r²SCAN predicts that Na2NpTeO7 (Ama2) has a maximum local spin magnetic moment μ_spin within a sphere of 0.85 Bohr magnetons, an avg. spin splitting (VBM − 1 eV to VBM) of 0.029 eV and an average spin splitting in the lowest 1 eV of unoccupied states of 0.010 eV.
r²SCAN gives PtSnSb (P2/m, monoclinic) a formation enthalpy of -0.5 eV atom⁻¹.
r2SCAN+rVV10 predicts that As4S3 (P2_13, cubic) has a magnetic moment per atom of 0.0 μB/atom.
r²SCAN gives La3B2N4 (Immm, orthorhombic) a lanthanum 5d occupation number per atom of 1.4, a band center ε_5d − E_F of occupied La states of -3.32 eV, a lanthanum 4f occupation number per atom of 0.2, a band center ε_4f − E_F of occupied La states of -2.54 eV, a boron 2p occupation number per atom of 1.6 and a band center ε_2p − E_F of occupied B states of -4.39 eV.
r2SCAN+rVV10 gives Tl2SbCl5 (C2, monoclinic) an energy above the convex hull of 73 meV per atom, an E_coh of 2.87 eV atom⁻¹, a density of 4.26 g/cm³ and a formation energy E_f calculated with spin–orbit coupling (SOC) of -1.057 eV atom⁻¹.
GGA-PBEsol predicts that Cu2SnS2Te (Imm2, orthorhombic) has a Voigt–Reuss–Hill shear modulus of 25.00 GPa, an aggregate Young's modulus Y (VRH) of 66.85 GPa, a Poisson's ratio (Voigt–Reuss–Hill average) of 0.337, a longitudinal sound velocity v_l (polycrystalline) of 4.304 km s⁻¹, a v_t (polycrystal) of 2.134 km s⁻¹ and a Debye characteristic temperature from elastic data of 254.3 K.
HSE06 with spin–orbit coupling gives electrons in Bi3AsSe3 (P21/m) a maximum PF/τ at 300 K of 9.8 ×10¹⁰ W/(m K² s), a maximum PF/τ at 600 K of 30 ×10¹⁰ W/(m K² s) and a maximum PF/τ at 900 K of 54 ×10¹⁰ W/(m K² s).
r2SCAN+U gives NaMnSi2O6 (C2/c, monoclinic) a calculated derivative of the smallest direct gap with respect to ln V of -3.01 eV, a logarithmic derivative of the magnetic moment with respect to volume of 0.14 and a bulk modulus under hydrostatic loading of 128 GPa.
r²SCAN gives neutral Y on the Cr site (Y_Cr) in YMnCrSi2 (I-4m2, tetragonal) (25-atom supercell, referenced to the pure elements) a formation enthalpy of 1.9 eV.
r²SCAN predicts that FrTl(SO4)2 (R-3, rhombohedral) has an average net Bader charge per Fr atom of 0.95 e, an average net Bader charge per Tl atom of 1.88 e, an average net Bader charge per S atom of 4.06 e and an average net Bader charge per O atom of -1.37 e.
r²SCAN predicts that Mg14NbSb (P-6m2, hexagonal) has an interstitial electron count per f.u. of 0.32.
r²SCAN predicts that Mg3BN3 (P6_3/m, hexagonal) (at 300 kelvin) has a grain-interior phonon thermal conductivity parallel to a at 100 nm grain size of 8.7 W/(m K), an intragrain lattice thermal conductivity along b for a grain size of 100 nm of 8.7 W/(m K) and a c-axis lattice thermal conductivity of a single 100 nm grain of 8.3 W/(m K).
r²SCAN predicts that KHSeO3 (P-1, triclinic) (at 300 kelvin) has a lattice thermal conductivity of 1.1 W/(m K), a lattice contribution to thermal conductivity in the isotopically pure limit of 1.1 W/(m K), a thermal diffusivity of the lattice of 0.56 mm²/s and a volumetric heat capacity at constant volume of 2.05 MJ/(m³ K).
r2SCAN with HSE06 band edges gives Al on the Cu site (Al_Cu) in CuAu-ordered CuAlS2 (remark: further charges may be stable) a ZPL for capture of a valence-band hole (initial charge state 0) of 1.66 eV, a lattice relaxation energy for hole capture by the 0 charge state of 0.89 eV, an average vibrational quantum for hole capture by a center of charge 0 of 33 meV, a lower bound on the HR factor for hole capture at charge 0 of 27.5, a crossing-point barrier for nonradiative multiphonon hole capture by the center in charge state 0 of 0.16 eV and a luminescence peak if a centre of charge 0 captures a hole radiatively of 0.76 eV.
SevenNet-l3i5 (machine-learned potential) gives CaCu2SiS4 (I-42m, tetragonal) a lowest zone-center optical phonon frequency (negative if imaginary) of 49.82 cm^-1.
r²SCAN gives Tb2CuGe4O12 (P-1, triclinic) a C24 of -19.7 GPa, a C25 of -9.6 GPa, a C26 of -2.0 GPa, a C34 of -24.3 GPa, a C35 of -8.8 GPa and a C36 of -37.9 GPa.
PET-OMAD-S+D3(BJ) (machine-learned potential) gives Sr3SbBr3 (Pm-3m, cubic) a longitudinal sound velocity v_l (polycrystalline) of 3.619 km s⁻¹, a v_t (polycrystal) of 2.061 km s⁻¹ and a Debye characteristic temperature from elastic data of 208.4 K.
r²SCAN gives Mg3WN4 (Pmn2_1, orthorhombic) a Kurtz–Perry effective second-harmonic generation coefficient d_KP of 3.23 pm/V, a max. d_SHG (all polarizations parallel) of 3.85 pm/V and a Miller's rule coefficient Δ of 0.071 pm/V.
r2SCAN+rVV10 gives C9H16O4 (P-1, triclinic) a rate of change of the band gap with pressure of -19.5 meV/GPa, a calculated hydrostatic deformation potential of the gap (dE_g/dlnV) of 0.26 eV, a calculated derivative of the smallest direct gap with respect to ln V of 0.44 eV and a bulk modulus under hydrostatic loading of 13.5 GPa.
r²SCAN gives HfTi3Pd2 (P4mm, tetragonal) a formation enthalpy of -0.5 eV atom⁻¹.
r2SCAN+rVV10 predicts that BiNpTe (P4/nmm, tetragonal) has a calculated band-gap energy (incl. SOC) of 0.00 eV.
r²SCAN predicts that LaSeS (Cm, monoclinic) has a mean nearest-neighbour (NN) separation for selenium of 2.589 Å and a mean nearest-neighbour (NN) separation for sulfur of 2.544 Å.
r²SCAN gives Sc2Rh2Au (P4/mbm, tetragonal) a ħω_p (intraband, unscreened) of 3.50 eV, a minimum Drude plasma frequency over polarization directions of 3.07 eV, a lowest bulk plasmon energy of 10.91 eV, a plasmonic figure of merit −ε′/ε″ at 633 nm of 0.13, a solar absorptance α_s (opaque) of 41 % and a visible transmittance T_vis at a film thickness of 10 nm of 23 %.
LDA gives Sc2GeSe (R-3m) (+1.12% shear strain between [0001] and [1-100]) (remark: without LO-TO splitting) a highest optical phonon frequency at Γ of 270 cm^-1.
r2SCAN+rVV10 gives KCeNpS4 (Imma, orthorhombic) a magnetic moment per atom of 0.6 μB/atom.
r2SCAN+rVV10 predicts that Rb3UTe4 (P2/c, monoclinic) has an electron effective mass along c of 3.5 m_e and an effective mass of electrons along the crystallographic b axis of 33 m_e.
GGA-PBEsol predicts that LiSrSb (P4/nmm) has a lowest zone-center optical phonon frequency (negative if imaginary) of 73.12 cm^-1.
r²SCAN predicts that TaNi2Cu (I4/mmm, tetragonal) has an interband imaginary permittivity ε″ at 0.5 eV of 50, an interband imaginary permittivity ε″ at 0.75 eV of 37, an interband imaginary permittivity ε″ at 1 eV of 27, an interband imaginary permittivity ε″ at 1.25 eV of 24, an interband imaginary permittivity ε″ at 1.5 eV of 22 and an interband imaginary permittivity ε″ at 2 eV of 32.
r2SCAN+rVV10 gives orthorhombic Cu2GeTe3(101) deposited on trigonal CaCd2As2(0001) (remark: this method failed a lab check: work of separation) a work of separation per unit area of 0.92 J/m².
r²SCAN gives YbAu2 (I4/mmm, tetragonal) a maximum on-site magnetic moment of 0.34 Bohr magnetons, a magnetization of 0.00 T, a magnitude of the spin polarization at the Fermi level of 0.00 % and an energy by which FM order is favored over the best competing order of -12 meV per magnetic atom.
r²SCAN gives Sc8C3S4F (R-3m, rhombohedral) a modulus of rigidity (G) of 88.2 GPa, a Young's modulus of 213 GPa, a lateral contraction ratio ν of 0.20, a density of 3.70 g/cm³, a bulk modulus under hydrostatic loading of 120 GPa and a universal anisotropy index (5G_V/G_R + K_V/K_R − 6) of 0.04.
r2SCAN+rVV10 gives GeSb2Se4 (R-3m, rhombohedral) an incompressibility of 40 GPa.